| crystal | symmetry | method | result |
|---|---|---|---|
| Co4Pd2Pt | Cmmm | r2SCAN | calculated band gap with SOC 0.00 eV |
| Sr2PdZnGa2 | Ibam | r2SCAN | C11 67.4 GPa; C12 31.4 GPa; C13 25.8 GPa; C22 53.5 GPa; C23 29.9 GPa; C33 72.8 GPa |